Ge3Si3N8 (space group R-3m) by PET-OMat-S (machine-learned potential) → unit cell volume (hexagonal axes) 390.9 Å³, number of formula units Z 3
intermetallic Hf₃Ag (space group P4/mmm) by HSE12s → volume of the conventional unit cell (4 atoms) 85.71 Å³, volume per atom 21.43 Å³
In₃PAs₂ (space group Imm2) by PET-MAD-S 1.6 (machine-learned potential) → unit cell volume 329.9 Å³, number of atoms in the cell 12
VCdBr₄ (vanadium cadmium bromide) (space group C2/m) by HSE06+D3(BJ) → unit cell volume (12 atoms) 315.0 Å³
SnGe2O6 (space group C2) by MACE-MPA-0 (machine-learned potential) → cell volume V 282.7 Å³, number of formula units Z 2
intermetallic La₄MgIn₃ (space group R3̄m) by GGA-PBEsol → cell volume (hexagonal axes) 711.9 Å³, number of atoms in the cell 24, volume per atom 29.66 Å³
SrBe₂P₂ (strontium beryllium phosphide) (space group I4/mmm) by LAK → cell volume V 170.5 Å³, number of formula units Z 2
PtSbAs (space group P2₁3) by r2SCAN+rVV10 → cell volume 242.6 Å³, number of atoms in the cell 12, volume per atom 20.22 Å³
Ba₂ZnWO₆ (barium zinc tungsten oxide) (space group Fm3̄m) by HSE → cell volume V 536.0 Å³, number of atoms in the cell 40
Rh₃IrGe₄ (rhodium iridium germanide) (space group Pm) by r²SCAN → cell volume (8 atoms) 121.8 Å³
RbK₃Pt₂As₂ (rubidium potassium platinum arsenide) (space group Pm) by r2SCAN+rVV10 → volume of the unit cell (8 atoms) 218.6 Å³, volume per atom 27.32 Å³
TiPdGe (titanium palladium germanide) (space group P6̄2m) by optB88-vdW → cell volume V (9 atoms) 143.6 Å³
CeOF (space group P4/nmm) by SevenNet-l3i5 (machine-learned potential) → cell volume V 82.62 Å³, number of formula units Z 2
CaAuZn2Si (space group I4mm) by HSE → volume of the unit cell 191.1 Å³, number of atoms in the cell 10, volume per atom 19.11 Å³
HfNbCN (space group P4/mmm) by PBE+rVV10L → unit cell volume (4 atoms) 46.13 Å³
TlPmSiS4 (space group P21/m) by r2SCAN+rVV10 → unit cell volume (Z = 2) 344.3 Å³
SrPdAs (space group P63/mmc) by MS-B86bl → unit cell volume (6 atoms) 144.9 Å³, volume per atom 24.16 Å³
intermetallic RuIr (space group P3̄m1) by PET-OMAD-S (machine-learned potential) → unit-cell volume (4 atoms) 54.64 Å³
Fr₂Se₃ (francium selenide) (space group Cmc2₁) by r²SCAN → unit-cell volume 823.6 Å³, number of atoms in the cell 20
BaAlGeH (space group P3m1) by GGA-PBEsol → unit-cell volume (Z = 1) 82.83 Å³
ordered Mg₀.₂Zn₀.₈O (space group R3m) by rigid-ion Morse (force field) → cell volume (hexagonal axes, 30 atoms) 352.3 Å³
CaMg6Y (space group P4/mmm) by HSE → volume of the unit cell (Z = 1) 211.7 Å³
intermetallic LuHf₂Zr (space group Pmm2) by WC → conventional cell volume 91.48 Å³, number of formula units Z 1, volume per atom 22.87 Å³
Zn₂InSb₂ (zinc indium antimonide) (space group P3̄m1) by GGA-PBEsol → unit cell volume (Z = 1) 121.7 Å³
RbTlGeTe₄ (space group I4̄) by r2SCAN+rVV10 → unit-cell volume (Z = 2) 540.4 Å³
ScZr₃O₃ (scandium zirconium oxide) (space group Pm3̄m) by r²SCAN → unit-cell volume (Z = 1) 93.10 Å³
InTaF₆ (indium tantalum fluoride) (space group Fm3̄m) by r²SCAN → unit cell volume (Z = 4) 822.4 Å³, volume per atom 25.70 Å³
PbAl2O4 (space group Ama2) by GGA-PBE → unit cell volume (28 atoms) 413.8 Å³
CeS2 (space group Fm-3m) by r²SCAN → volume of the unit cell (Z = 4) 281.2 Å³, volume per atom 23.43 Å³
Zr₄GeSb₇ (space group Pm) by PET-MAD-S 1.6 (machine-learned potential) → unit cell volume (12 atoms) 282.8 Å³, volume per atom 23.57 Å³
B2 FeAl by DFT-LDA → cell volume (2 atoms) 22.21 Å³
AuCu3-type ScIn₃ by GGA-PBEsol → volume of the unit cell (4 atoms) 88.22 Å³